{"compound": "ScZr2NiCu2Ga3", "space_group": "Amm2", "method": "r2SCAN", "Sc-3d N(EF) per eV per Sc atom": 0.98, "Zr-4d N(EF) per eV per Zr atom": 1.28, "Ni-3d N(EF) per eV per Ni atom": 0.37, "Cu-3d N(EF) per eV per Cu atom": 0.16, "Ga-4s N(EF) per eV per Ga atom": 0.014, "Ga-4p N(EF) per eV per Ga atom": 0.34}
{"compound": "La₃InSi", "space_group": "Fmm2, no. 42", "method": "r2SCAN", "La-5d N(EF) per eV per La atom": 0.70, "La-4f N(EF) per eV per La atom": 0.062, "In-5s N(EF) per eV per In atom": 0.017, "In-5p N(EF) per eV per In atom": 0.27, "Si-3p N(EF) per eV per Si atom": 0.15}
{"compound": "Sc₅HfZr₂", "space_group": "Pbam, no. 55", "method": "r2SCAN", "Sc-3d N(EF) per eV per Sc atom": 0.96, "Hf-5d N(EF) per eV per Hf atom": 0.72, "Zr-4d N(EF) per eV per Zr atom": 1.55}
{"compound": "Y₆AgIn", "space_group": "I4/mmm, no. 139", "method": "r2SCAN", "Y-4d N(EF) per eV per Y atom": 0.52, "Ag-4d N(EF) per eV per Ag atom": 0.041, "In-5s N(EF) per eV per In atom": 0.006, "In-5p N(EF) per eV per In atom": 0.53}
{"compound": "Fe₂HfSi", "space_group": "Cmcm, no. 63", "method": "r2SCAN", "Fe-3d N(EF) per eV per Fe atom": 0.63, "Hf-5d N(EF) per eV per Hf atom": 0.40, "Si-3p N(EF) per eV per Si atom": 0.10}
{"compound": "Mg₃Rh₂Ag₂", "space_group": "Cmmm, no. 65", "method": "r2SCAN", "Rh-4d N(EF) per eV per Rh atom": 0.38, "Ag-4d N(EF) per eV per Ag atom": 0.022}
{"compound": "Sr₃Mg₂Zn", "space_group": "P4/mmm, no. 123", "method": "r2SCAN", "Sr-4d N(EF) per eV per Sr atom": 0.95, "Zn-3d N(EF) per eV per Zn atom": 0.005}
{"compound": "Sc₂PtZn", "space_group": "P4/mmm, no. 123", "method": "r2SCAN", "Sc-3d N(EF) per eV per Sc atom": 0.67, "Pt-5d N(EF) per eV per Pt atom": 0.20, "Zn-3d N(EF) per eV per Zn atom": 0.015}
{"compound": "Ca3Pt2Ga3", "space_group": "Cmcm", "method": "r2SCAN", "Ca-3d N(EF) per eV per Ca atom": 0.37, "Pt-5d N(EF) per eV per Pt atom": 0.25, "Ga-4s N(EF) per eV per Ga atom": 0.050, "Ga-4p N(EF) per eV per Ga atom": 0.76}
{"compound": "Sc3NiPd2Al3", "space_group": "P-62m", "method": "r2SCAN", "Sc-3d N(EF) per eV per Sc atom": 0.94, "Ni-3d N(EF) per eV per Ni atom": 0.45, "Pd-4d N(EF) per eV per Pd atom": 0.16, "Al-3p N(EF) per eV per Al atom": 0.58}
{"compound": "CaY₅Ru₄", "space_group": "P4/mmm, no. 123", "method": "r2SCAN", "Ca-3d N(EF) per eV per Ca atom": 0.50, "Y-4d N(EF) per eV per Y atom": 0.44, "Ru-4d N(EF) per eV per Ru atom": 0.42}
{"compound": "Y₅RhPd₄", "space_group": "P4/mmm, no. 123", "method": "r2SCAN", "Y-4d N(EF) per eV per Y atom": 0.60, "Rh-4d N(EF) per eV per Rh atom": 0.63, "Pd-4d N(EF) per eV per Pd atom": 0.16}